r2SCAN predicts that LuAgBi2 (P4/nmm, tetragonal) has a density of 11.33 g/cm³, an energy above competing phases of 94 meV/atom, a cohesive energy of 3.30 eV/atom and a states at Fermi level of 0.33 per eV per atom.

PBE gives lithium borofluoride (I4_1/amd, tetragonal) a density of 2.40 g/cm³, an energy above competing phases of 65 meV/atom and a cohesive energy of 4.99 eV/atom. Measurements on LiBF4 (orthorhombic) find a density of 1.967 g/cm³.

r2SCAN predicts that Cu9O8 (Cmmm, orthorhombic) has a density of 6.27 g/cm³, an energy above competing phases of 43 meV/atom and a cohesive energy of 4.08 eV/atom.

r2SCAN gives YReB2 (Pnma, orthorhombic) a density of 9.75 g/cm³, an energy above competing phases of -10 meV/atom, a cohesive energy of 6.59 eV/atom and a states at Fermi level of 0.12 per eV per atom.

r²SCAN+U predicts that Li2Co2GeO5 (Cc, monoclinic) has a density of 4.24 g/cm³ and an energy above competing phases of 44 meV/atom.

r2SCAN gives NbSeBr (C2/m) a density of 5.54 g/cm³, an energy above competing phases of 25 meV/atom, a cohesive energy of 4.50 eV/atom and a states at Fermi level of 0.23 per eV per atom.

PBE predicts that BaNi2(PO4)2 (R-3, rhombohedral) has a density of 4.58 g/cm³, an energy above competing phases of 3 meV/atom and a cohesive energy of 5.33 eV/atom.

r2SCAN predicts that PbGeTeO6 (P312, trigonal) has a density of 6.77 g/cm³, an energy above competing phases of -36 meV/atom and a cohesive energy of 4.33 eV/atom.

r²SCAN+U predicts that K5Co2Fe3O10 (I-42d, tetragonal) has a density of 3.47 g/cm³ and an energy above competing phases of 9 meV/atom.

r2SCAN predicts that CsCuCdTe2 (I-4m2, tetragonal) has a density of 5.77 g/cm³, an energy above competing phases of 52 meV/atom and a cohesive energy of 2.69 eV/atom.

r²SCAN+rVV10 predicts that rock-salt holmium monoantimonide has a density of 8.24 g/cm³, an energy above competing phases of -298 meV/atom and a states at Fermi level of 0.11 per eV per atom.

r2SCAN gives AcMgZn2 (Fm-3m) a density of 6.56 g/cm³, a cohesive energy of 2.28 eV/atom and a states at Fermi level of 0.43 per eV per atom.

r2SCAN gives Sc3Ni4Si4 (Immm, orthorhombic) a density of 5.16 g/cm³, an energy above competing phases of -1 meV/atom, a cohesive energy of 5.35 eV/atom and a states at Fermi level of 0.43 per eV per atom.

r²SCAN+rVV10 gives zirconium(II) chloride (P-1, triclinic) a density of 3.80 g/cm³, an energy above competing phases of 77 meV/atom and a cohesive energy of 4.83 eV/atom.

r2SCAN gives rhenium triboride (P-6m2, hexagonal) a density of 10.81 g/cm³, an energy above competing phases of 28 meV/atom, a cohesive energy of 6.84 eV/atom and a states at Fermi level of 0.15 per eV per atom.

r2SCAN gives Ba2LuTaO6 (P21/c) a density of 8.11 g/cm³, an energy above competing phases of 181 meV/atom and a cohesive energy of 6.65 eV/atom.